Simulation summary

formula & symmetry & case & theory & resistivity times mean free path, ρλ (along c) [10⁻¹⁶ Ω m²] \\
\hline
LaNi2Mg & R-3m, rhombohedral & keeping the LaNi2In lattice & PBEsol & 23.47 \\